Computed values

| compound | space group | method | remark | result |
|---|---|---|---|---|
| FeNi2Co9N3 | P-3m1 | SevenNet-l3i5 (machine-learned potential) | - | cell volume 154.4 Å³; number of atoms in the cell 15 |
| Ge₂Si₃C₃Sn₂ | R3m | rev-vdW-DF2 | - | cell volume (hexagonal axes, 30 atoms) 501.6 Å³ |
| HfZr2WC4 | P63/mmc | DFT-r2SCAN | - | volume of the unit cell (Z = 2) 193.0 Å³ |
| InGaN2 | P3m1 | DFT-PBE | - | unit cell volume 55.63 Å³; number of formula units Z 1 |
| NbLi₄Se₂Cl₃ | R3m | vdW-DF-cx | - | cell volume (hexagonal axes) 507.9 Å³; number of atoms in the cell 30 |
| GaInTe₂ | Cm | PET-OMAD-S+D3(BJ) (machine-learned potential) | doubtful: it relaxed to a cell whose proportions differ from the given one's by over 8% | unit-cell volume 208.1 Å³; number of formula units Z 2 |
| TaPO₅ | P4/nmm | PET-MAD-S 1.6 (machine-learned potential) | - | unit cell volume 166.2 Å³; number of formula units Z 2 |
| LaNi4Zn | F-43m | DFT-r2SCAN | - | unit-cell volume (24 atoms) 343.0 Å³ |
| ZnPdCu2 | P4/mmm | DFT-r2SCAN | - | unit cell volume 51.05 Å³; number of formula units Z 1; volume per atom 12.76 Å³ |
| CuInO | Cmme | SevenNet-0 (machine-learned potential) | - | conventional cell volume (12 atoms) 210.9 Å³ |
| AgLuSrSe₃ | Cmcm | HSE12+SOC | - | conventional cell volume (24 atoms) 604.6 Å³; volume per atom 25.19 Å³ |
| HfPoSe4 | P2/m | rVV10 | - | unit cell volume 169.6 Å³; number of atoms in the cell 6; volume per atom 28.27 Å³ |
| PtVGeSi | P4mm | DFT-r2SCAN | - | unit-cell volume (4 atoms) 57.96 Å³; volume per atom 14.49 Å³ |
| PbBi₂CdO₆ | R3 | r2SCAN+rVV10 | - | unit cell volume (hexagonal axes) 448.6 Å³; number of atoms in the cell 30 |
| Pd₂Zr | Fddd | DFT (LDA) | - | unit cell volume (Z = 8) 390.9 Å³; volume per atom 16.29 Å³ |
| Al3PAs2 | P3m1 | DFT-PBEsol | - | cell volume V (6 atoms) 132.7 Å³; volume per atom 22.12 Å³ |